Calculated properties

At the PBEsol level, Li substituting for Cd in NaCdP (space group P63mc) (1 in 8) shows a calculated HOMO-LUMO gap of 0.000 eV.
According to HSE03, Co at the Ga position (site 1 of 2) in InGa$_{2}$AlO$_{6}$ (space group Cm) (1 in every 6 substituted) has a calculated HOMO-LUMO gap of 2.893 eV, a net spin magnetisation per cell of 4 μ_B and a largest on-site spin moment of 2.905 μ_B.
According to PBE+D3(BJ), neutral H in an interstitial position in In$_{3}$GaSe$_{3}$S (space group P3m1) (32-site supercell) has a calculated HOMO-LUMO gap of 0.000 eV.
According to PBE+D3(BJ), In$_{2}$PBr (space group Pmn2$_{1}$) has a calculated HOMO-LUMO gap of 0.198 eV and a calculated maximum bandgap in the neighbourhood of the Fermi energy of 0.202 eV.
At the r²SCAN+rVV10 level, a neutral vacant W site in MoWSSe$_{3}$ (space group P3m1) (24-site supercell) (remark: doubtful: the moment doesn't fit the electron count, so bands are partly filled on this k-mesh) shows a calculated HOMO-LUMO gap of 0.000 eV.
At the rev-vdW-DF2 level, Zr at the Hf position (next to 6 Se) in HfSSe (space group P$\bar{3}$m1) (1 in every 8 substituted) shows a calculated HOMO-LUMO gap of 0.183 eV.
At the LDA level, Au at the Hg position (site 4 of 4) in Hg$_{4}$ZnSe$_{5}$ (space group R3m) (dopant: Au, 8.33%) shows a calculated HOMO-LUMO gap of 0.000 eV.
According to PBEsol, N at a substitutional site in a sheet of C (1 in every 32 substituted) (remark: doubtful: the moment doesn't fit the electron count, so bands are partly filled on this k-mesh) has a calculated HOMO-LUMO gap of 0.000 eV.